Computed values

At the r2SCAN level, the cobalt nickel beryllium silicide CoNiBeSi (#166) shows an incompressibility of 217 GPa.
According to r2SCAN, the lanthanum actinium sulfide La₂AcS₄ (#122) has an incompressibility of 71 GPa.
At the PET-OMAD-S (machine-learned potential) level, K₂Mg₂SbP (#74) shows an incompressibility of 24 GPa.
According to r2SCAN, the barium indium germanide BaInGe (#194) has an incompressibility of 39 GPa.